{"formula": "AuAgGa4", "sg": "Pmn21", "xc": "PET-OMAD-S (machine-learned potential)", "remark": "doubtful: it relaxed to a cell whose proportions differ from the given one's by over 8%", "unit-cell volume (Z = 2) [Å³]": 208.6, "volume per atom [Å³]": 17.38}
{"formula": "ScTaO4", "sg": "P2_1/c, monoclinic", "xc": "SevenNet-0 (machine-learned potential)", "cell volume (24 atoms) [Å³]": 288.5}
{"formula": "Ba3BPS7", "sg": "Pnma, orthorhombic", "xc": "r2SCAN+rVV10", "unit cell volume [Å³]": 1226, "number of formula units Z": 4}
{"formula": "MgNiO2", "sg": "C2/m, monoclinic", "xc": "DFT-r2SCAN", "remark": "not the ground state", "volume of the unit cell (Z = 2) [Å³]": 73.08}
{"formula": "MnCu3In4", "sg": "I4/mmm, tetragonal", "xc": "DFT-r2SCAN", "remark": "doubtful", "cell volume V [Å³]": 272.0, "number of atoms in the cell": 16}
{"formula": "Hf2Ir2Co2InSn", "sg": "P-4m2, tetragonal", "xc": "DFT-r2SCAN", "cell volume V (Z = 1) [Å³]": 130.4, "volume per atom [Å³]": 16.31}
{"formula": "SrPd2P2", "sg": "I4/mmm, tetragonal", "xc": "DFT-PBEsol", "unit-cell volume (10 atoms) [Å³]": 171.2}
{"formula": "Pb3Fe2O4Cl2", "sg": "I4/mmm, tetragonal", "xc": "r2SCAN+rVV10", "volume of the unit cell [Å³]": 362.0, "number of atoms in the cell": 22}